According to r²SCAN with spin–orbit coupling, free carriers (electrons) in monoclinic HgAg₂SiSe₂S₂ [No. 5] (remark: The undoped crystal's own electrons and holes change the coefficient by 10 μV/K or more up to 10¹⁸ per cm³ at 900 K, and the second set's often at heavier doping and lower temperature too. Those values hang on the gap, and on giving electrons and holes the same relaxation time. r2SCAN usually makes a gap too narrow. HSE06 gives these bands a gap of 1.25 eV) has a highest power factor over relaxation time (with a coefficient of at least 100 microvolt per K, 300 K) of 1.6 ×10¹⁰ W/(m K² s), a highest power factor over relaxation time (with a coefficient of at least 100 microvolt per K, 600 K) of 4.5 ×10¹⁰ W/(m K² s) and a highest power factor over relaxation time (with a coefficient of at least 100 microvolt per K, 900 K) of 22 ×10¹⁰ W/(m K² s).
According to GGA-PBEsol, trigonal Fe₄NbTi (101̄0) [No. 164] (8.1 Å thin film) has a density of states within about 0.2 eV of the Fermi level of 1.425 states/eV per atom, a spin polarisation near the Fermi level of -12.72 % and a largest spin moment on one atom of 2.085 μB.
At the GGA-PBEsol level, monoclinic NiSc₂As (012) [No. 11] (spin-restricted) shows a work function of 3.7 eV.
At the r²SCAN level, sillenite-type bismuth silicon oxide shows a highest polar longitudinal frequency of 848 cm-1.
At the r²SCAN+rVV10 level, a copper atom occupying a zinc lattice site (Cu_Zn) in monoclinic ZnLaC [No. 12] (1 in every 8 substituted) shows a substitution energy of 0.4 eV.
At the r²SCAN level, tetragonal AlZr₈ [No. 139] shows a volume of 22 Å³ per atom.
According to GGA-PBEsol, monoclinic Rh₄Co₄Ru [No. 8] has a net moment of 0.6 μB per atom.
According to r²SCAN+U, Mg3WO6 [Pc] has an energy of formation of -2.7 eV per atom.
At the r²SCAN+rVV10 level, orthorhombic AlScSe₃ [No. 62] shows a rms displacement along one axis at 298 K (Sc) of 0.106 Å, a rms displacement along one axis at 298 K (Al) of 0.110 Å and a rms displacement along one axis at 298 K (Se) of 0.106 Å.
At the r²SCAN+rVV10 level, monoclinic Au₂CeCl₆ [No. 15] shows a spin polarisation of current of -24 %.
At the LAK level, orthorhombic ordered WSi₀.₅Ge₁.₅ [No. 38] shows a density of states within about 0.4 eV of the Fermi level of 0.307 states/eV per atom.
At the r²SCAN level, triclinic K₅SiN₃ [No. 2] (remark: the magnetic order is undecided) shows a net moment of 0.1 μB per atom.
At the r²SCAN level, rhombohedral Au₂AgRhBa₆ [No. 146] shows a states at Fermi level with spin-orbit coupling of 0.55 per eV per atom.
According to r²SCAN, orthorhombic Sc₄As₃Se (010) [No. 65] (outermost layer Sc₂AsSe, subsurface Sc₂As₂) has a work function of 3.4 eV.
According to constrained RPA (on r²SCAN's bands without spin), monoclinic ZnCuO₂ [No. 12] (bands: r2scan) has a repulsion U in the frontier d bands by constrained RPA of 2.5 eV, a ratio U/W of the frontier d bands by constrained RPA of 1.85 and a ratio of the cost of moving an electron between two ions to its orbitals' spread by hopping of 2.34.
According to r²SCAN, Ca2Pt2Si [C2/c] has an interband ε2 (3 eV) of 9.9 and an interband ε2 (5 eV) of 7.4.
At the r²SCAN level, Sr3Ga3TaSi2O14 [P321] shows a rms displacement at 298 K (Sr, c) of 0.084 Å, a rms displacement at 298 K (Sr, perpendicular to c) of 0.088 Å, a rms displacement at 298 K (Ga, c) of 0.070 Å, a rms displacement at 298 K (Ga, perpendicular to c) of 0.075 Å, a rms displacement at 298 K (Ta, c) of 0.062 Å and a rms displacement at 298 K (Ta, perpendicular to c) of 0.071 Å.
At the r²SCAN shifted to the HSE06 gap with spin–orbit coupling level, tetragonal HfRb₂IBr₅ [No. 107] shows a refractive index at 589 nm (across c) of 1.96 and a refractive index at 589 nm (along c) of 2.00.
According to HSE06, Rb2NaGdH6 [Fm-3m] has a calculated least direct gap of 3.87 eV, a calculated band gap with spin-orbit coupling of 3.49 eV, a density of 3.12 g/cm³ and an energy above competing phases of 107 meV/atom.
According to r²SCAN+rVV10, a Fm3̄m BaO(100)/Pnma GeSe(100) junction has a work of separation of 0.626 J/m², a shortest distance across of 1.79 Å and an interface dipole of -1.72 eV.
According to r²SCAN with HSE06 band edges, Mg on Y's site in orthorhombic Y2W3O12 [Pbcn] (remark: further charges may be stable) has a unpaired electrons (charge 0) of 1 and a unpaired electrons (charge -1) of 0.00.
According to HSE06, monoclinic Be₃Hg₂Se₃Te₂ [No. 8] (uniaxially strained by +2% along [010], zero transverse strain) has a calculated band gap of 1.4 eV.
According to r²SCAN, pyrite-type SnO2 [Pa-3] has an electron-phonon coupling λ with 0.1 electrons per atom in r2SCAN of 0.43, a logarithmic mean energy of the phonons that couple with 0.1 electrons per atom in r2SCAN of 38.5 meV, a superconducting temperature by anisotropic theory with 0.1 electrons per atom in r2SCAN of 2.1 K and a superconducting temperature with 0.1 electrons per atom in r2SCAN of 2.3 K.
According to r²SCAN with spin–orbit coupling, monoclinic RuCoCr [No. 11] has an orbital moments (spins along b, Cr) of -0.013 μB and an orbital moments (spins along b, Co) of 0.077 μB.